| compound | space group | system | functional | result |
|---|---|---|---|---|
| AsBeNa | P6_3/mmc, hexagonal | absolute temperature 600 K | DFT (r2SCAN) | cubic forces at classical thermal displacements percent of harmonic 24; four phonon percent of heat carrying phonons scattering 41; tunnelling percent of conductivity 3 |
| NdS6Tm3 | P2_1/m, monoclinic | absolute temperature 600 K | DFT (r2SCAN) | cubic forces at classical thermal displacements percent of harmonic 24; four phonon percent of heat carrying phonons scattering 8; tunnelling percent of conductivity 14 |
| MgB7 | Imma | at 600 K | DFT (r2SCAN) | cubic forces at classical thermal displacements percent of harmonic 17; four phonon percent of heat carrying phonons scattering 16; tunnelling percent of conductivity 19 |
| rhombohedral LaGaO3 | R-3c | at 300 K | DFT (r2SCAN) | cubic forces at classical thermal displacements percent of harmonic 15; four phonon percent of heat carrying phonons scattering 18; tunnelling percent of conductivity 16 |
| GaAl3N4 | Pmn21 | at 600 K | DFT (r2SCAN) | cubic forces at classical thermal displacements percent of harmonic 17; four phonon percent of heat carrying phonons scattering 4; tunnelling percent of conductivity 1 |
| IrNiO6Sb | P4_2nm, tetragonal | absolute temperature 300 K | r2SCAN+U | cubic forces at classical thermal displacements percent of harmonic 13; four phonon percent of heat carrying phonons scattering 3; tunnelling percent of conductivity 1 |
| CoO14S2Te2Y2 | P-1, triclinic | absolute temperature 300 K | r2SCAN+U | cubic forces at classical thermal displacements percent of harmonic 14 |
| Ca6N2Se3 | R-3c, rhombohedral | absolute temperature 600 K | DFT (r2SCAN) | cubic forces at classical thermal displacements percent of harmonic 22; four phonon percent of heat carrying phonons scattering 15; tunnelling percent of conductivity 28 |
| alpha-YSF | P4/nmm | at 300 K | DFT (r2SCAN) | cubic forces at classical thermal displacements percent of harmonic 14; four phonon percent of heat carrying phonons scattering 6; tunnelling percent of conductivity 5 |
| orthorhombic mercury(II) oxide | - | absolute temperature 300 K | r2SCAN+rVV10 | cubic forces at classical thermal displacements percent of harmonic 19; four phonon percent of heat carrying phonons scattering 18; tunnelling percent of conductivity 3 |
| As2Te5 | C2/m | at 600 K | r2SCAN+rVV10 | cubic forces at classical thermal displacements percent of harmonic 28; four phonon percent of heat carrying phonons scattering 20; tunnelling percent of conductivity 15 |
| hafnium pentatelluride | Cmcm, orthorhombic | absolute temperature 600 K | r2SCAN+rVV10 | cubic forces at classical thermal displacements percent of harmonic 27; four phonon percent of heat carrying phonons scattering 17; tunnelling percent of conductivity 8 |
| Ca5GeBr12 | C2/m | at 300 K | r2SCAN+rVV10 | cubic forces at classical thermal displacements percent of harmonic 24; four phonon percent of heat carrying phonons scattering 16 |
| Co4SnSe8 | F-43m | at 600 K | DFT (r2SCAN) | cubic forces at classical thermal displacements percent of harmonic 22; four phonon percent of heat carrying phonons scattering 6; tunnelling percent of conductivity 4 |
| cubic perovskite CoF3Tl | - | absolute temperature 300 K | r2SCAN+U | cubic forces at classical thermal displacements percent of harmonic 22; four phonon percent of heat carrying phonons scattering 21; tunnelling percent of conductivity 10 |
| Al2SeO6 | Pnnm | at 300 K | DFT (r2SCAN) | cubic forces at classical thermal displacements percent of harmonic 10; four phonon percent of heat carrying phonons scattering 2; tunnelling percent of conductivity 1 |
| AsPSiZn | I2_12_12_1, orthorhombic | absolute temperature 300 K | DFT (r2SCAN) | cubic forces at classical thermal displacements percent of harmonic 16; four phonon percent of heat carrying phonons scattering 6; tunnelling percent of conductivity 0.00 |
| BBaNaO3 | C2/m, monoclinic | absolute temperature 300 K | DFT (r2SCAN) | cubic forces at classical thermal displacements percent of harmonic 15 |
| stannite-type Cu2HgSe4Sn | - | absolute temperature 300 K | DFT (r2SCAN) | cubic forces at classical thermal displacements percent of harmonic 24; four phonon percent of heat carrying phonons scattering 29; tunnelling percent of conductivity 5 |
| Ni2O6ScTa | R3, rhombohedral | absolute temperature 300 K | r2SCAN+U | cubic forces at classical thermal displacements percent of harmonic 16; four phonon percent of heat carrying phonons scattering 3; tunnelling percent of conductivity 3 |
| O8Sr6Zr | Fm-3m, cubic | absolute temperature 600 K | DFT (r2SCAN) | cubic forces at classical thermal displacements percent of harmonic 22; four phonon percent of heat carrying phonons scattering 10; tunnelling percent of conductivity 19 |
| Al2HgS4 | Fd-3m, cubic | absolute temperature 300 K | DFT (r2SCAN) | cubic forces at classical thermal displacements percent of harmonic 17; four phonon percent of heat carrying phonons scattering 9; tunnelling percent of conductivity 12 |
| Y6RuO12 | R-3 | at 600 K | DFT (r2SCAN) | cubic forces at classical thermal displacements percent of harmonic 23; four phonon percent of heat carrying phonons scattering 15; tunnelling percent of conductivity 35 |
| FrCaBO3 | P213 | at 300 K | DFT (r2SCAN) | cubic forces at classical thermal displacements percent of harmonic 15 |
| Ba2Co(AsO4)2 | P-1 | at 300 K | r2SCAN+U | cubic forces at classical thermal displacements percent of harmonic 16; four phonon percent of heat carrying phonons scattering 11; tunnelling percent of conductivity 11 |
| disilver trioxide | Fdd2, orthorhombic | absolute temperature 600 K | DFT (r2SCAN) | cubic forces at classical thermal displacements percent of harmonic 22; four phonon percent of heat carrying phonons scattering 12; tunnelling percent of conductivity 4 |
| LAO | Imma, orthorhombic | absolute temperature 300 K | DFT (r2SCAN) | cubic forces at classical thermal displacements percent of harmonic 11; four phonon percent of heat carrying phonons scattering 10; tunnelling percent of conductivity 8 |
| B2Ni3O8Pt | C2/m, monoclinic | absolute temperature 600 K | r2SCAN+U | cubic forces at classical thermal displacements percent of harmonic 18; four phonon percent of heat carrying phonons scattering 9; tunnelling percent of conductivity 3 |
| NaGdMgWO6 | P21 | at 600 K | DFT (r2SCAN) | cubic forces at classical thermal displacements percent of harmonic 21; four phonon percent of heat carrying phonons scattering 8; tunnelling percent of conductivity 29 |
| Cu2Al2TeS3 | C2 | at 600 K | DFT (r2SCAN) | cubic forces at classical thermal displacements percent of harmonic 29; four phonon percent of heat carrying phonons scattering 22; tunnelling percent of conductivity 7 |
| Cu2GaAlS4 | I-4 | at 600 K | DFT (r2SCAN) | cubic forces at classical thermal displacements percent of harmonic 28; four phonon percent of heat carrying phonons scattering 23; tunnelling percent of conductivity 6 |
| O6Sc2W | P321, trigonal | absolute temperature 300 K | DFT (r2SCAN) | cubic forces at classical thermal displacements percent of harmonic 15; four phonon percent of heat carrying phonons scattering 4; tunnelling percent of conductivity 15 |